With r²SCAN, we obtain for La3Pd4Zn2 in C2/m, no. 12 a reflectance trough wavelength of 500 nm and a reflectivity at the dip wavelength of 41 %.
Calculations on BN in P-6m2, no. 187 with r²SCAN yield a powder d_eff of 9.99 pm/V, a largest nonlinear optical coefficient d with fundamental and second harmonic polarised in the same direction of 14.5 pm/V and a Miller coefficient of 0.412 pm/V.
With r²SCAN, we obtain for Sc6S5 in C2/m, no. 12 a B0 of 96 GPa.
With HSE, we obtain for KPbIO6 in P312 a magnetic moment per atom of 0.00 μB per atom.
With r²SCAN+U, we obtain for RbMgUCl6 in P-31c, no. 163 an absolute difference between majority- and minority-spin VBM energies of 3.27 eV and an energy separation between the spin-up and spin-down conduction band minima of 0.33 eV.
Calculations on Rb4HClBr2 in P2/m, no. 10 (-3% [001] uniaxial strain, lateral dimensions fixed) with GGA-PBEsol yield a lowest q = 0 optical phonon frequency ν_opt (minus sign if imaginary) of 32.37 cm⁻¹.
Calculations on CdTeF6 in R-3 with r²SCAN yield a me* (DOS) of 2.0 m_0, a conduction band effective density of states Nc at 300 K of 7.3e+19 per cm³, an energy separation between the two lowest conduction bands of 1.32 eV, a mh of 1.7 m_0, a mdh* of 4.8 m_0 and a 300 K effective density of valence-band states NV of 2.6e+20 per cm³.
With DFT-LDA, we obtain for Os4Al3Si in P4/mmm, no. 123 (using the Fe4Al3Si cell parameters) a density of states within about 0.2 eV of the Fermi energy of 0.438 states/eV per atom.
With r²SCAN, we obtain for Y2PtGa3 in Cm, no. 8 a bare plasma frequency ωpl of 3.43 eV, a Fermi-surface rms average of vF of 4.82 ×10⁵ m/s, a ρ0λ product of 21.6 ×10⁻¹⁶ Ω m², a minimum unscreened plasma frequency of 2.78 eV, a max. plasma freq. of 3.87 eV and a resistivity–mean free path product along the best axis of 17.2 ×10⁻¹⁶ Ω m².
With HSE, we obtain for ZrNiZnSi2 in I-4m2, no. 119 an average volume per atom of 14.3 A^3/atom.
With r²SCAN+rVV10, we obtain for C17H11Cl2CuN3 in P-1, no. 2 an average net Bader charge per Cu atom of 1.09 e, an average net Bader charge per C atom of 0.18 e, an average net Bader charge per N atom of -1.31 e, an average net Bader charge per H atom of 0.11 e and an average net Bader charge per Cl atom of -0.70 e.
Calculations on TiTaC in C2/m, no. 12 with r²SCAN yield a computed fundamental gap including spin–orbit effects of 0.00 eV.
Calculations on YFeAl4 in Pmma, no. 51 with r²SCAN yield a B0 of 93 GPa.
With PBE0, we obtain for a complex of a fluorine-on-oxygen substitution and a nitrogen-on-oxygen substitution (FO–NO) in zircon (ZrSiO4) a (+1/+2) double donor level above the valence band of 1.51 eV and a (0/+1) donor level above the valence band of 2.48 eV.
Calculations on La3ThN4 in Cmmm, no. 65 with r²SCAN yield an average volume per atom of 18.2 A^3/atom.
With GGA-PBEsol, we obtain for LuFe4B in P6/mmm, no. 191 a Drude plasma energy ħω_p in the majority-spin channel of 2.9 eV, a majority-spin density of states at the Fermi level of 0.34 per eV per atom, a λ (majority spin) of 0.32, a spin-resolved λtr for the majority channel of 0.32, a minority-spin plasma energy of 1.9 eV and a Fermi-level DOS of minority-spin electrons of 0.50 per eV per atom.